Simulation summary

tetragonal Au2Y (I4/mmm), Zn_Au, 1 in 18 / r2SCAN+D3(BJ)+SOC (remark: doubtful: it includes the strain energy of another functional's geometry) / substitutional energy 0.9 eV
cubic double perovskite BiKRb2F6 / r2SCAN / theoretical density 4.15 g/cm³